MoCr3N (Pm-3m) / r2SCAN / quadrupole coupling size (Cr) 12.4 MHz / highest NQR line (Cr) 6.19 MHz / field gradient Vzz (N) 0.04 ×10²¹ V/m² / field gradient's asymmetry (N) 0.00 / quadrupole coupling size (N) 0.022 MHz / highest NQR line (N) 0.016 MHz
NaDySe2 (No. 166) / r2SCAN+rVV10 shifted to the HSE06 gap / refractive index at 589 nm (across c) 2.56 / refractive index at 589 nm (along c) 2.39
SrZnTeO5 (C2/c) / r2SCAN / formation energy -1.90 eV per atom
Ni6PtSb (No. 187) / r2SCAN / absorption of a small sphere in water (400 to 700 nm) 18 μm²/μm³ / absorption of a small sphere in water (700 to 1350 nm) 3.8 μm²/μm³
W2Mn3Si (No. 194) / r2SCAN / density 12.23 g/cm³ / energy above competing phases 48 meV/atom / cohesive energy 5.19 eV/atom / states at Fermi level 0.45 per eV per atom
GdY3O6 (C2) / r2SCAN and HSE06 / elastic constant (C11) 237 GPa / elastic constant (C12) 112 GPa / elastic constant (C13) 92.7 GPa / elastic constant (C22) 219 GPa / elastic constant (C23) 112 GPa / elastic constant (C33) 237 GPa
(0001) ZnRhF6 surface (No. 148), terminated by Zn over 3 F, from the bulk band edges / HSE06 / surface electron affinity 8.78 eV
Gd2Fe2I (P63/mmc) / r2SCAN / log moment slope with log volume 0.48
RbCrCl3 (No. 15) / r2SCAN+U+rVV10 / gap slope with pressure -98.9 meV/GPa / calculated gap slope with log volume 1.95 eV / calculated least direct gap slope with log volume 1.65 eV / log moment slope with log volume 0.10 / hydrostatic bulk modulus 19.7 GPa
HfRuRhIn (F-43m) / LDA / lowest optical phonon at the zone centre (negative if imaginary) 156.1 cm⁻¹
SrBi2O6 (P-31m) / DD-r2SCANH with spin-orbit coupling / calculated band gap 3.76 eV; vs lab value: optical gap 2.0 eV (diffuse reflectance)
RbLaNb6Cl18 (R3) / r2SCAN+rVV10 / energy above hull 0.0 meV/atom / cohesive energy 4.53 eV/atom / density 3.63 g/cm³
C2/m AlWO4(20-1) on I-42d ZnSiAs2(101) / r2SCAN+rVV10 with HSE06 band edges / valence offset (film less substrate) -1.80 eV / conduction offset (film less substrate) -1.16 eV
Sr2ScGaO5 (Ima2), at 600 K / r2SCAN / frequency below which heat is carried in 100 nm grains (50%) 66 cm-1 / frequency below which heat is carried in 100 nm grains (90%) 386 cm-1
glassy Si34.7Ca2.2O46.1N17 / r2SCAN+rVV10 (remark: a learned potential made the glass; the cells have voids) / mean Born charge (Ca) 2.36 e / mean Born charge (N) -2.05 e / mean Born charge (O) -1.72 e / mean Born charge (Si) 3.12 e
β-LaNi5H7 / r2SCAN / field gradient Vzz (La) 1.52 ×10²¹ V/m² / field gradient's asymmetry (La) 0.00 / quadrupole coupling size (La) 7.58 MHz / highest NQR line (La) 1.62 MHz